Simulation summary

Q: What does WC give for cadmium arsenide (CdAs2) in I4_122, no. 98?
A: The calculated minimum vertical band gap is 0.808 eV.

Task: estimate the HSE12 result for fluorite-type SnO2 in Fm-3m.
Answer: calculated minimum vertical band gap 3.670 eV
Experimentally, SnO2 (rutile, P42/mnm) has a band gap of 3.7 eV (0 K).

Q: What does HSE06 give for aluminum indium tantalum oxide (AlInTa2O8) in Cm, no. 8 (at the lattice parameters of InFeTa2O8)?
A: The calculated minimum vertical band gap is 5.969 eV.

Q: What does DSH give for Hf3SSe5 in P3m1, no. 156?
A: The calculated minimum vertical band gap is 2.202 eV.